Q: What does GGA-PBEsol give for NiO6RuSr (P312)?
A: The unit cell volume (Z = 1) is 115.1 Å³.

Q: What does PET-OMAD-S (machine-learned potential) give for CuZnS2 (Pmc21)?
A: The unit cell volume is 144.1 Å³ and the number of formula units Z is 2.

Q: What does r²SCAN give for CdPb3Te4 (C2/m)?
A: The unit cell volume (Z = 2) is 530.3 Å³ and the volume per atom is 33.14 Å³.

Task: estimate the PET-OMAD-S (machine-learned potential) result for Mo7Nb (Cmmm).
Answer: unit cell volume (Z = 2) 249.1 Å³

Q: What does GGA-PBEsol give for HfO4V (P21)?
A: The unit cell volume is 121.7 Å³ and the number of formula units Z is 2.

Q: What does r²SCAN give for Ag4GaY5 (P4/mmm)?
A: The unit cell volume is 236.0 Å³ and the number of atoms in the cell is 10.

Q: What does PBE+D3 give for AgPTe3 (C2/m) (remark: doubtful: it relaxed to a cell whose proportions differ from the given one's by over 8%)?
A: The unit cell volume (Z = 4) is 592.0 Å³.

Q: What does GFN1-xTB (tight binding) give for gamma-CuI (F-43m)?
A: The unit cell volume is 237.5 Å³ and the number of formula units Z is 4.

Q: What does r²SCAN give for MgAgGaTe3 (Cm)?
A: The unit cell volume is 382.0 Å³ and the number of atoms in the cell is 12.

Task: estimate the PET-MAD-S 1.6+D3(BJ) (machine-learned potential) result for PtS4Ti (P2/m).
Answer: unit cell volume 114.2 Å³ and number of atoms in the cell 6

Q: What does r2SCAN+rVV10 give for SrS2 (I4/mcm)?
A: The unit cell volume (Z = 4) is 283.8 Å³.

Q: What does HSE give for Mg4OTe3 (P-43m)?
A: The unit cell volume (8 atoms) is 209.7 Å³.

Q: What does optPBE-vdW give for GeP3SbSiZn2 (P1)?
A: The unit cell volume is 177.7 Å³ and the number of formula units Z is 1.

Q: What does MACE-MPA-0 (machine-learned potential) give for Al2Ir (Cmcm)?
A: The unit cell volume is 549.6 Å³, the number of formula units Z is 12 and the volume per atom is 15.27 Å³.

Task: estimate the HSE result for Ga2STe2 (Imm2).
Answer: unit cell volume (Z = 2) 293.8 Å³

Task: estimate the r²SCAN result for GeNbRu (P-6m2).
Answer: unit cell volume 46.06 Å³ and number of formula units Z 1